Within PET-OMat-S (machine-learned potential), In<sub>2</sub>NbVO<sub>6</sub> in R-3 (remark: doubtful: it relaxed to a cell whose proportions differ from the given one's by over 8%) is found to have a unit cell volume (hexagonal axes, 30 atoms) of 386.1 Å³.
Within DFT-r2SCAN, ZrPt<sub>2</sub>Cu in Pmmn is found to have a unit cell volume (8 atoms) of 125.8 Å³.
IrSiS in P2<sub>1</sub>/c was studied in r2SCAN+rVV10, where its unit cell volume equals 187.3 Å³ and its number of atoms in the cell equals 12.
MnCaSe<sub>2</sub> in R-3m was studied in DFT-r2SCAN (remark: not the ground state), where its conventional cell volume (hexagonal axes, Z = 3) equals 276.4 Å³.
Within DFT-r2SCAN, SrMg4Se5 in Imm2 is found to have a unit cell volume (20 atoms) of 560.6 Å³.
Within DFT-PBEsol, FePt<sub>3</sub>Cu<sub>2</sub> in Cmmm is found to have a unit cell volume (24 atoms) of 320.4 Å³ and a volume per atom of 13.35 Å³.
FeNi<sub>12</sub>OsZn<sub>2</sub> in P4/mmm was studied in DFT-r2SCAN, where its volume of the unit cell equals 177.6 Å³, its number of formula units Z equals 1 and its volume per atom equals 11.10 Å³.
Within PW91, Ta<sub>3</sub>Si<sub>5</sub>Ge<sub>8</sub> in Pmm2 is found to have a volume of the unit cell (16 atoms) of 365.7 Å³ and a volume per atom of 22.85 Å³.
Within GFN1-xTB (tight binding), fcc metallic rhodium is found to have a volume of the conventional unit cell (4 atoms) of 57.00 Å³.
MoTcRh<sub>2</sub> in I-4m2 was studied in DFT-PBEsol, where its cell volume (8 atoms) equals 112.2 Å³ and its volume per atom equals 14.02 Å³.
CsPd<sub>4</sub>As<sub>2</sub> in R-3m was studied in DFT-r2SCAN, where its unit cell volume (hexagonal axes) equals 459.5 Å³ and its number of atoms in the cell equals 21.
BaMoCoAs2 in I-4m2 was studied in DFT-r2SCAN, where its cell volume equals 214.1 Å³ and its number of formula units Z equals 2.
Within r2SCAN+rVV10, Sr<sub>2</sub>InN in P2<sub>1</sub>/m is found to have a volume of the unit cell of 217.4 Å³ and a number of atoms in the cell of 8.
Within DFT-r2SCAN, LaBN in Cmcm is found to have a unit cell volume of 171.8 Å³, a number of atoms in the cell of 12 and a volume per atom of 14.32 Å³.
Within DFT (LDA), NaCrO2 in C2/m is found to have a cell volume V (8 atoms) of 76.01 Å³.
Nb2Ni3Co in R-3m was studied in MACE-MPA-0 (machine-learned potential), where its cell volume (hexagonal axes) equals 233.5 Å³, its number of formula units Z equals 3 and its volume per atom equals 12.97 Å³.